Computed values

- AgFeV2O7 in #2: r2SCAN+U one-dimensional rms displacement of Ag atoms at 298 K 0.140 Å, one-dimensional rms displacement of Fe atoms at 298 K 0.080 Å, one-dimensional rms displacement of V atoms at 298 K 0.077 Å, one-dimensional rms displacement of O atoms at 298 K 0.114 Å
- Ca2Au3Al4Ge in P-4m2: DFT-r2SCAN bandwidth of hyperbolic dispersion 0.00 eV, avg. Im ε_inter for λ from 800 to 2500 nm 40
- Ba8IrPt3 in #166: r2SCAN+rVV10 computed VBM–CBM gap 0.00 eV
- RuPt2Al3 in #123: DFT-r2SCAN density of states at the Fermi level 0.22 per eV per atom
- Ni7Al in #139: SevenNet-l3i5 (machine-learned potential) lowest ω_opt(Γ) (< 0 if imaginary) 141.3 cm-1
- Ba2GeAl in #160: HISS density of states within about 0.2 eV of the Fermi energy 0.576 states/eV per atom, average v_F 3.943 10⁵ m/s
- TiSi(111)/Si(001) junction with Nb replacing Ti at the interface, 1.12×10¹⁴ per cm²: DFT-r2SCAN (remark: an idealized interface; this method failed its lab check) dopant energy at the interface relative to that in bulk TiSi -0.09 eV, change in the conduction-band Schottky barrier with dopant segregation (doped − undoped) -0.02 eV
- Ca2Ir4AlGe3 in #115: DFT-r2SCAN bare conduction-electron plasma energy E_p 3.97 eV, minimum principal-axis bare plasma energy ħω_p,min 2.93 eV, energy of the lowest-lying plasmon 18.21 eV, quasi-static Q_LSPR (−ε_1/ε_2) at 633 nm 0.15, solar absorptance at zero transmittance 42 %, daylight transmission at 10 nm thickness 29 %
- Na2GdYO4 in I-4m2: r2SCAN shifted to the HSE06 gap zero-frequency electronic refractive index 1.84, optical dielectric constant 3.40, n(589 nm) 1.87, long-wavelength birefringence 0.033, birefringence value (Δn) at λ = 589 nm 0.035, Abbe's number 40
- ScB2C2 in #55, electrons as charge carriers: r2SCAN+SOC (remark: The undoped crystal's own electrons and holes change the coefficient by 10 μV/K or more up to 10²¹ per cm³ at 300 K, up to 10²¹ at 600 K and up to 10²¹ at 900 K, and the second set's often at heavier doping and lower temperature too. Those values hang on the overlap, and on giving electrons and holes the same relaxation time. r2SCAN can close a real gap) thermoelectric power at 900 K and a carrier density of 1e+18 cm⁻³ -7 uV/K, thermoelectric power at 900 K and a carrier density of 1e+19 cm⁻³ -7 uV/K, thermoelectric power at 900 K and a carrier density of 1e+21 cm⁻³ -5 uV/K
- WMo2Se4Te2 in #8, nanosheet, 1 layer: r2SCAN+D3(BJ) cleavage energy E_cl 0.44 J m-2
- Ti4GaC2S in #187: TM mean atomic volume 12.9 Å^3/atom